DFT results

| formula | symmetry | functional | result |
|---|---|---|---|
| SmNi2B2C | I4/mmm | SevenNet-0 (machine-learned potential) | volume of the unit cell (Z = 2) 134.4 Å³ |
| TiCoAl2 | P4/mmm | DFT (PBEsol) | volume of the unit cell 54.61 Å³; number of atoms in the cell 4 |
| triclinic C₃H₈Cl₅N₂NaO₂Os | P-1 | r2SCAN+rVV10 | volume of the unit cell (Z = 2) 579.0 Å³ |
| L12 TiAl3 | Pm-3m | DFT (PBEsol) | volume of the unit cell (Z = 1) 61.58 Å³ |